- ordered RbI0.8Br0.2 (P-6m2, #187): r2SCAN+rVV10 signed distance to the hull of all other phases (positive above) 29 meV/atom, cohesive energy 2.88 eV atom⁻¹
- Rb2ZnPdF6 (rubidium zinc palladium fluoride) (I4/m, #87): r2SCAN+rVV10 signed distance to the hull of all other phases (positive above) 50 meV/atom
- Ag3Te2 (silver telluride) (P4/nmm, #129): r²SCAN signed distance to the hull of all other phases (positive above) 48 meV/atom
- CsCoS2 (Immm): r²SCAN signed distance to the hull of all other phases (positive above) 2 meV/atom
- Cs2TeSe2 (Cmc2_1, #36): r2SCAN+rVV10 signed distance to the hull of all other phases (positive above) -58 meV/atom
- Cs2LiNbS4 (cesium lithium niobium sulfide) (Fddd, #70): r2SCAN+rVV10 signed distance to the hull of all other phases (positive above) -8 meV/atom
- LiMoB4 (lithium molybdenum boride) (P6/mmm, #191): r²SCAN signed distance to the hull of all other phases (positive above) 27 meV/atom
- Sr(PF6)Cl (P4/nmm, #129): r²SCAN signed distance to the hull of all other phases (positive above) 8 meV/atom
- CsLaF4 (cesium lanthanum fluoride) (P4/mmm, #123): r2SCAN+rVV10 signed distance to the hull of all other phases (positive above) 36 meV/atom
- YHf4Ga4As (yttrium hafnium gallium arsenide) (Pmmn, #59): r²SCAN signed distance to the hull of all other phases (positive above) 41 meV/atom, DOS at the Fermi level 0.37 per eV per atom
- K2HgBr4 (Fd-3m): r2SCAN+rVV10 signed distance to the hull of all other phases (positive above) 56 meV/atom
- Cd2Al2Te5 (P1): r²SCAN signed distance to the hull of all other phases (positive above) 14 meV/atom
- La2U2O9 (lanthanum uranium oxide) (P-3m1, #164): r²SCAN signed distance to the hull of all other phases (positive above) 29 meV/atom
- CsCdSb (P-6m2): HSEsol signed distance to the hull of all other phases (positive above) 19 meV/atom
- CsBaBr3 (cesium barium bromide) (Cmcm, #63): r2SCAN+rVV10 signed distance to the hull of all other phases (positive above) 60 meV/atom
- ordered BaZr0.5Ti0.5S3 (I4/m, #87): r2SCAN+rVV10 signed distance to the hull of all other phases (positive above) 25 meV/atom
- ThTiO4 (I41/a): r²SCAN signed distance to the hull of all other phases (positive above) 17 meV/atom
- HgAu2Se2 (mercury gold selenide) (C2/m, #12): r2SCAN+rVV10 signed distance to the hull of all other phases (positive above) 37 meV/atom
- NaBaNbTcO6 (F-43m): r²SCAN signed distance to the hull of all other phases (positive above) 15 meV/atom
- ordered Cs0.5K0.5CuO (Amm2, #38): r2SCAN+rVV10 signed distance to the hull of all other phases (positive above) 45 meV/atom
- Ga5Al(BO3)6 (P-1, #2): r²SCAN signed distance to the hull of all other phases (positive above) 1 meV/atom
- intermetallic ThIrSn (P-62m, #189): r²SCAN signed distance to the hull of all other phases (positive above) -132 meV/atom, DOS at the Fermi level 0.22 per eV per atom
- Rb2FeVO5 (rubidium iron vanadium oxide) (P2_1, #4): r²SCAN signed distance to the hull of all other phases (positive above) 20 meV/atom
- intermetallic NaHgBi (F-43m, #216): r²SCAN signed distance to the hull of all other phases (positive above) -13 meV/atom, DOS at the Fermi level 0.13 per eV per atom